LuNiSi (space group Pnma) | r²SCAN | net spin moment: 0.00 Bohr magnetons per atom
NbVRuAl (space group No. 216) | GGA-PBE | net spin moment: 0.72 Bohr magnetons per atom
SrZrFe4 (space group No. 216), ferromagnetically ordered | GGA-PBEsol | net spin moment: 1.16 Bohr magnetons per atom
In2PO2N (space group Cmc21) | r²SCAN | net spin moment: 0.00 Bohr magnetons per atom
TiNb7B8S8 (space group P3m1) | r²SCAN | net spin moment: 0.00 Bohr magnetons per atom
CaSiBr (space group No. 164) | r2SCAN+rVV10 | net spin moment: 0.00 Bohr magnetons per atom
NaAu3 (space group R-3m) | r²SCAN | net spin moment: 0.00 Bohr magnetons per atom
Y2POF (space group P-3m1) | r2SCAN+rVV10 | net spin moment: 0.00 Bohr magnetons per atom
AgNO3 phase II | r2SCAN+rVV10 | net spin moment: 0.00 Bohr magnetons per atom
NiO, two-dimensional (2D) nanosheet, in-plane uniaxial ε = +2.4%, ⊥ shortest lattice translation | PBE+U | net spin moment: 1.00 Bohr magnetons per atom
TaO(AsO4) (space group P212121) | r²SCAN | net spin moment: 0.00 Bohr magnetons per atom
VO2, (100)-oriented film, thickness ≈ 11 Å, Se substituted for the outermost O | vdW-DF2 | net spin moment: 0.35 Bohr magnetons per atom
Mn2FePt (space group P4/mmm) | GGA-PBE | net spin moment: 0.44 Bohr magnetons per atom
Gd7Rh3 (space group No. 186) | r²SCAN | net spin moment: 5.36 Bohr magnetons per atom
CuAl2-type Zr2Ni | r2SCAN+rVV10 | net spin moment: 0.00 Bohr magnetons per atom
Mn2FeO3 (space group No. 71) | r2SCAN+U | net spin moment: 0.00 Bohr magnetons per atom
MnCo2NiAl4 (space group No. 65), ordered Cmmm structure with 43% unlike-atom pairs | WC | net spin moment: 0.11 Bohr magnetons per atom
PtGaAl (space group No. 131) | r²SCAN | net spin moment: 0.00 Bohr magnetons per atom
Ir3PtBe4 (space group Im-3m) | r²SCAN | net spin moment: 0.00 Bohr magnetons per atom
Cd3BeS4 (space group No. 31) | r2SCAN+rVV10 | net spin moment: 0.00 Bohr magnetons per atom
Nb6PbSn (space group No. 200) | r²SCAN (remark: the magnetic order is undecided) | net spin moment: 0.10 Bohr magnetons per atom
Sr3SnSe2S2 (space group No. 42) | r²SCAN | net spin moment: 0.00 Bohr magnetons per atom
defect chalcopyrite HgGa2S4 (space group No. 82) | r²SCAN | net spin moment: 0.00 Bohr magnetons per atom
Dy2O2Te (space group No. 15) | r²SCAN (remark: 4f moments left out) | net spin moment: 0.00 Bohr magnetons per atom